Computed values

| Crystal | Space group | Functional | rms atomic displacement of barium per Cartesian direction at 0 K [angstrom] | rms atomic displacement of strontium per Cartesian direction at 0 K [angstrom] | rms atomic displacement of bismuth per Cartesian direction at 0 K [angstrom] | rms atomic displacement of oxygen per Cartesian direction at 0 K [angstrom] |
|---|---|---|---|---|---|---|
| Ba2SrBiO6 | P21/c | r2SCAN | 0.041 | 0.039 | 0.030 | 0.069 |